Simulation summary

According to r²SCAN+rVV10, beta-V2O5 (space group P21/m, #11) has a wavenumber of the softest optical phonon of 100 cm⁻¹ and a highest Γ-point phonon frequency including LO–TO splitting of 1123 cm⁻¹.
According to revTPSS, NiZn3 (space group I4/mmm) (on the lattice of NiAu3) (remark: doubtful: the average over energy may be far from the value at the Fermi level itself, and can even change the other way) has a density of electronic states g(E) within roughly 0.2 eV on either side of the Fermi level of 0.424 states/eV per atom.
According to r²SCAN, marcasite-type RuN2 has a shear modulus μ of 181 GPa and an E-modulus of 454 GPa.
At the r²SCAN level, Au3In2Ga (space group Cmcm, #63) shows a real dielectric function ε1(633 nm) of -21 and an imaginary part of the dielectric constant at a wavelength of 633 nm of 24.
At the r²SCAN and r²SCAN+rVV10 level, Sr6Sb2AsP (space group P21/c) shows an optical permittivity ε_opt of 7.19, a lattice contribution to the permittivity ε_latt of 10.9, a refractive index n of 2.68, a birefringence of 0.064, an electronic zero-frequency reflectivity R(0) of 0.209 and an electronic polarizability of 59.1 Å³ per formula unit.
According to HSE06 with spin–orbit coupling, electrons in InS (space group R-3m) has a Seebeck coefficient at room temperature and a carrier concentration of 1e+18 cm⁻³ of -278 μV K⁻¹, a Seebeck coefficient at room temperature and a carrier concentration of 1e+19 cm⁻³ of -110 μV K⁻¹ and a Seebeck coefficient at room temperature and a carrier concentration of 1e+20 cm⁻³ of -29 μV K⁻¹.
In experiments on Cs2PdBr6 (Fm-3m), the band gap is 1.6 eV (indirect). At the HSE06 level, vacancy-ordered double perovskite Cs2PdBr6 shows a theoretical minimum direct band gap of 1.52 eV and a theoretical Eg^SOC of 1.42 eV.
According to r²SCAN, Nb3Mn (space group Immm, #71) has a reflectivity at 450 nm of 58 %, a reflectivity at 550 nm of 63 %, a reflectivity at 633 nm of 67 % and a reflectivity at 650 nm of 67 %.
According to r²SCAN, Fe2Pt8Cu (space group C2/m, #12) has a minimum Fe–Pt interatomic distance of 2.63 Å and a minimum Pt–Cu interatomic distance of 2.68 Å.
At the r²SCAN level, AgZn2I5 (space group P1) shows a maximum phonon frequency at Γ (simulation cell) of 205.7 cm⁻¹.
According to r²SCAN+rVV10, CrSeBr (space group P3m1, #156) has a theoretical bandgap of 1.4 eV.
According to r²SCAN, CuNiMn4Se8 (space group F-43m, #216) has a theoretical bandgap of 0.0 eV.
According to r²SCAN, Zr5Ge3B (space group P63/mcm, #193) has a real dielectric function ε1(633 nm) of 13 and an imaginary part of the dielectric constant at a wavelength of 633 nm of 18.
According to r²SCAN, TbNiAl2 (100) (space group Cmcm, #63) (top layer TbNiAl2, then TbNiAl2) has a surface energy γ of 1.8 J m⁻².
At the r²SCAN level, K2Be(SO4)2·2H2O (space group P21/c, #14) shows a single-crystal elastic constant C44 of 9.7 GPa, a single-crystal elastic constant C55 of 11.5 GPa, a single-crystal elastic constant C66 of 14.3 GPa, a single-crystal elastic constant C15 of 3.4 GPa, a single-crystal elastic constant C25 of 1.1 GPa and a single-crystal elastic constant C35 of -6.7 GPa.
According to EAM (force field), Ta2Al3Ti2 (space group R-3m, #166) has an elastic stiffness constant C44 of 22.73 GPa, a ν (Hill average) of 0.382, a longitudinal wave velocity of the polycrystalline aggregate of 4.572 km s⁻¹, a speed of sound (shear waves, polycrystal) of 2.000 km s⁻¹ and an elastic-constant Debye temperature TD of 255.7 K.